The point defect V_Mg^{0} in EuMgH4 [Cmc2_1, #36] (Mg-rich) was studied in r²SCAN, where its unrelaxed defect formation energy equals 2.45 eV and its change in net magnetisation equals -2 μB.

The point defect V_P^{0} in NdRh2P2 [P4/nmm, #129] (2b site (0.75, 0.25, 0.5), under P-rich conditions) was studied in r²SCAN, where its unrelaxed defect formation energy equals 1.51 eV and its net magnetic moment change without the 4f contribution equals 0.0 μB.

The point defect V_O^{0} in ZrTi2O [Cmmm, #65] (O-rich) was studied in r²SCAN, where its unrelaxed defect formation energy equals 6.43 eV and its change in net magnetisation equals 0.0 μB.

Within r²SCAN+rVV10, the point defect V_Sb^{0} in Ba5Sb5As2 [C2/m, #12] (under Sb-rich conditions, 4i site with fractional coordinates 0.06, 0, 0.31) (remark: ends as As on Sb's site beside a vacancy of As) is found to have an unrelaxed defect formation energy of 0.61 eV.

Within r²SCAN, a neutral Al vacancy in zinc-blende AlP [F-43m] (Al-rich) is found to have an unrelaxed defect formation energy of 5.51 eV and a change in net magnetisation of 3 μB.

Within r²SCAN, a neutral Ca vacancy in Ca4MgAu [F-43m] (site 24f at 0.31 0 0, Ca-rich) is found to have an unrelaxed defect formation energy of 1.30 eV.

Within r²SCAN+rVV10, the point defect V_As^{0} in ordered GaSb0.75As0.25 [P-43m, #215] (As-rich) (remark: ends as Ga on As's site beside a vacancy of Ga) is found to have an unrelaxed defect formation energy of 3.70 eV.

The point defect V_Ag^{0} in wurtzite-kesterite Ag2ZnSiS4 (Wyckoff position 2a at (0.23, 0.32, 0.75), Ag-rich limit) was studied in r²SCAN, where its unrelaxed defect formation energy equals 1.39 eV.

Within r²SCAN+rVV10, a neutral P vacancy in Ba3In2P4 [C2/c] (site 8f at 0.16 0.09 0.57, P-rich) is found to have an unrelaxed defect formation energy of 2.48 eV and a change in net magnetisation of 1 μB.

The point defect V_Se^{0} in CdAlAsSe [R3m, #160] (Se-rich) was studied in r²SCAN+rVV10, where its unrelaxed defect formation energy equals 3.97 eV and its change in net magnetisation equals 0.0 μB.

The point defect V_O^{0} in Ba3MgNb2O9 [P-3m1, #164] (Wyckoff 3e, x = 0.5, y = 0, z = 0, oxygen-rich growth conditions) was studied in r²SCAN, where its unrelaxed defect formation energy equals 6.69 eV and its change in net magnetisation equals 0.0 μB.

The point defect V_Mg^{0} in SrMg2Pt [Cmcm, #63] (Mg-rich) was studied in r²SCAN, where its unrelaxed defect formation energy equals 1.53 eV and its change in net magnetisation equals 0.0 μB.

Within r²SCAN, the point defect V_Ti^{0} in TiCu2P [I4_1/amd, #141] (Ti-rich) is found to have an unrelaxed defect formation energy of 2.47 eV and a change in net magnetisation of 0.0 μB.

The point defect V_Ti^{0} in BaTi2O5 [Pnma, #62] (4c site (0.27, 0.25, 0.9), under Ti-rich conditions) was studied in r²SCAN, where its unrelaxed defect formation energy equals 17.13 eV and its change in net magnetisation equals 2 μB.

The point defect V_P^{0} in BeSiAsP [Cc, #9] (P-rich) was studied in r²SCAN, where its unrelaxed defect formation energy equals 4.13 eV and its change in net magnetisation equals 1 μB.

The point defect V_Ca^{0} in SrCa2Pd2Pt7 [R-3m, #166] (Ca-rich) was studied in r²SCAN, where its unrelaxed defect formation energy equals 3.90 eV and its change in net magnetisation equals 0.0 μB.

Within r²SCAN, a neutral Ga vacancy in zinc-blende GaP [F-43m] (Ga-rich) is found to have an unrelaxed defect formation energy of 5.00 eV.

The point defect V_P^{0} in AlMoO(PO4)2 [P4/ncc, #130] (P-rich) was studied in r²SCAN+U, where its unrelaxed defect formation energy equals 16.19 eV and its change in net magnetisation equals 1 μB.

The point defect V_Mn^{0} in L10 MnIr [P4/mmm, #123] (Mn-rich) was studied in r²SCAN, where its unrelaxed defect formation energy equals 3.47 eV and its change in net magnetisation equals 4.3 μB.

Within r²SCAN, the point defect V_Sb^{0} in NiAs-type CoSb (Sb-rich) (remark: ends as Co on Sb's site beside a vacancy of Co) is found to have an unrelaxed defect formation energy of 3.14 eV and a change in net magnetisation of 6.5 μB.

Within r²SCAN+rVV10, the point defect V_S^{0} in BaSn2S5 [Pccn, #56] (Wyckoff 8e, x = 0.07, y = 0.14, z = 0.44, sulfur-rich growth conditions) is found to have an unrelaxed defect formation energy of 2.59 eV and a change in net magnetisation of 0.0 μB.

Within r²SCAN, the point defect V_Mg^{0} in MgAlON [Pca2_1, #29] (Mg-rich) is found to have an unrelaxed defect formation energy of 8.06 eV.

Within r²SCAN, the point defect V_La^{0} in La5Nb2O12 [C2/m, #12] (under La-rich conditions, 4i site with fractional coordinates 0.31, 0, 0.67) (remark: Another defect let the crystal relax to a form that is 5 meV per atom lower, so the crystal is unstable at 0 K) is found to have an unrelaxed defect formation energy of 10.84 eV and a change in net magnetisation of 1 μB.

The point defect V_Se^{0} in NiAs-type TiSe [P6_3/mmc, #194] (Se-rich) was studied in r²SCAN (remark: Another defect let the crystal relax to a form that is 12 meV per atom lower, so the crystal is unstable at 0 K, and these numbers are for the undistorted form), where its unrelaxed defect formation energy equals 4.51 eV and its change in net magnetisation equals 0.3 μB.

The point defect V_C^{0} in Y2Fe17C3 [R-3m, #166] (C-rich) was studied in r²SCAN, where its unrelaxed defect formation energy equals 0.52 eV and its change in net magnetisation equals 0.6 μB.

The point defect V_Sb^{0} in Ba2LaSbO6 [C2/m, #12] (Sb-rich) was studied in r²SCAN, where its unrelaxed defect formation energy equals 14.23 eV and its change in net magnetisation equals 1 μB.

The point defect V_O^{0} in Zn2Ge3O8 [P4_332, #212] (Wyckoff 24e, x = 0.1, y = 0.14, z = 0.4, oxygen-rich growth conditions) was studied in r²SCAN, where its unrelaxed defect formation energy equals 5.16 eV and its change in net magnetisation equals 0.0 μB.

Within r²SCAN+rVV10, the point defect V_Al^{0} in MgInAlSe4 [I-4, #82] (Al-rich) is found to have an unrelaxed defect formation energy of 5.92 eV and a change in net magnetisation of 1 μB.

The point defect V_P^{0} in YPtP [P-6m2, #187] (P-rich) was studied in r²SCAN, where its unrelaxed defect formation energy equals 3.61 eV and its change in net magnetisation equals 0.0 μB.

Within r²SCAN, a neutral P vacancy in RuP3O9 [P-1] (site 2i at 0.24 0.31 0.23, P-rich) is found to have an unrelaxed defect formation energy of 12.33 eV.

Within r²SCAN, the point defect V_Se^{0} in FeSe2 [Pa-3, #205] (Se-rich) is found to have an unrelaxed defect formation energy of 3.16 eV and a change in net magnetisation of 4 μB.

Within r²SCAN, the point defect V_Sr^{0} in Sr3Al4O9 [P-1, #2] (under Sr-rich conditions, 2i site with fractional coordinates 0.31, 0.21, 0.46) is found to have an unrelaxed defect formation energy of 10.74 eV and a change in net magnetisation of 2 μB.